DFT results

1. Ca4PdAgAu2 (space group R-3m): r2SCAN interband ε2 (0.5 eV) 18, interband ε2 (0.75 eV) 5.5, interband ε2 (1 eV) 4.8, interband ε2 (1.25 eV) 7.2, interband ε2 (1.5 eV) 12, interband ε2 (2 eV) 10
2. Ni2RhZn2 intermetallic (space group C2/m): r2SCAN permittivity at 633 nm (ε1) -8.4, permittivity at 633 nm (ε2) 21
3. GeSiSrZn2 (space group I4mm): r2SCAN field gradient Vzz (Si) 2.53 ×10²¹ V/m², field gradient's asymmetry (Si) 0.00
4. BBrH5P (space group Cmc2_1): MS0 onset of strong absorption (10 per μm) 5.833 eV, reflectance at 589 nm 6.920 %, refractive index at 589 nm 1.714, extinction coefficient at 589 nm 0.000, refractive index at 193 nm 2.168, extinction coefficient at 193 nm 0.417
5. FeMgO4Si olivine: r2SCAN+U formation energy -2.7 eV/atom
6. film of hexagonal Ta2AlC(0001) on hexagonal AlN(0001)A: r2SCAN+rVV10 (remark: this method failed a lab check: work of separation) work of separation 4.60 J/m²
7. amorphous La0.6P0.4O1.9/GaN: dielectric-dependent PBE0 (remark: a learned potential made the glass) calculated insulator gap 7.24 eV
8. MoO2 (space group Fm-3m), at 600 K: r2SCAN+U cubic forces at classical thermal displacements percent of harmonic 15, four phonon percent of heat carrying phonons scattering 4, tunnelling percent of conductivity 3
9. PbO/HgI2 bilayer: r2SCAN+rVV10 with HSE06 band edges (remark: this method failed a lab check: barrier for holes) hole barrier from the lower sheet into the upper -0.905 eV
10. CdMn3Br8 (space group R-3m): r2SCAN+U+rVV10 mean phonon frequency (Cd) 97 cm-1, mean phonon frequency (Mn) 140 cm-1, mean phonon frequency (Br) 110 cm-1
11. hexagonal NTa2 (space group P-31m): r2SCAN volume 13 Å³/atom
12. calcium vanadium oxide (CaV2O6) (space group C2/m), H interstitial (H(i)), at the chemical potential limit most favorable to the defect: r2SCAN with HSE06 band edges formation energy with Fermi level in mid gap -0.30 eV